We ran DFT (r2SCAN) on the (010) surface plane of orthorhombic MnNi5 (No. 65) and found that its work function is 4.6 eV.
When MgNiCo5O12 (P1) is calculated with hybrid DFT (HSE06), the calculated E_gap is 2.4 eV.
We ran DFT (r2SCAN) on hexagonal Ti6PdSe2 (No. 189) and found that its N_3d(E_F) of Ti in states/(eV·Ti atom) is 0.62, its N_4d(E_F) of Pd in states/(eV·Pd atom) is 0.16 and its N_4p(E_F) of Se in states/(eV·Se atom) is 0.042.
When trigonal Ti2CN4 (No. 164) is calculated with DFT (r2SCAN), the electron band mass is 1.09 m_e.
We ran DFT (r2SCAN) on orthorhombic Ba3ZnO4 (No. 62) and found that its enthalpy of formation is -2.5 eV per atom.
We ran hybrid DFT (HSE06) on tetragonal Ti10Zn8InGa (No. 139) and found that its enthalpy of formation is -0.2 eV per atom.
We ran r2SCAN+U on orthorhombic MgVSiO4 (No. 74) and found that its highest magnetic moment on any atom is 2.13 μ_B, its magnetic polarization J is 0.00 T and its ferromagnetic stabilization energy relative to the lowest competing magnetic order is -234 meV per magnetic atom.
When WOs2Al3Ge2 (P4/mmm) is calculated with DFT (r2SCAN), the enthalpy of formation is -0.3 eV per atom.
We ran MPB, on r2SCAN with the gap of G0W0 from r2SCAN on tetragonal CaBe2N2 (No. 140) (gap: G0W0, wavelength: 1310, height: 262) and found that its minimum waveguide pitch (two guides, λ = 1310 nm) is 1974 nm.
We ran r2SCAN+rVV10 on monoclinic Na2CePuTe4 (No. 10) and found that its enthalpy of formation is -1.5 eV per atom.
We ran DFT (r2SCAN) on trigonal Y2Au12Si7 (No. 147) and found that its shortest Au–Si distance is 2.41 Å and its shortest Y–Au distance is 3.15 Å.
We ran DFT (r2SCAN) on a dilute Cu solute in B2 RuAl (Pm-3m) (remark: it replaces Ru; with a chemical potential of -0.44 eV for the replaced atom) and found that its solution energy relative to the elemental solute is -0.23 eV.